In₈Se (I4/mmm, No. 139); DFT-r2SCAN; volume of the unit cell: 476.8 Å³; number of atoms in the cell: 18; volume per atom: 26.49 Å³
Mg3Sr3As4P2 (P-62m); DFT-r2SCAN (remark: doubtful: the cells may differ in a second way, such as a distortion that only some of them made, so their differences needn't come from the stated change); volume of the unit cell: 299.9 Å³; number of atoms in the cell: 12; volume per atom: 24.99 Å³